rutile SnO$_{2}$ [P4$_{2}$/mnm, #136] | DFT-HSE06 | formation energy per atom -1.69 eV/atom [measured: formation enthalpy -577.63 kJ/mol, or -1.9956 eV/atom (tetragonal, 298 K)]
Hf2V3Cr [R-3m] | DFT-PBE | formation energy per atom -0.02 eV/atom